Calculated properties

[r²SCAN] RhCrMgS4 [Imma], temperature: 300: 4-phonon to total scattering rate ratio for heat-carrying modes (phonon BTE, r2SCAN, 300 K) = 3.8 %, Λ50 at 300 K (phonon BTE, r2SCAN) = 169.2 nm
[r²SCAN] NiGa12O19 [R-3], temperature: 300: 4-phonon to total scattering rate ratio for heat-carrying modes (phonon BTE, r2SCAN, 300 K) = 15.2 %, Λ50 at 300 K (phonon BTE, r2SCAN) = 67.1 nm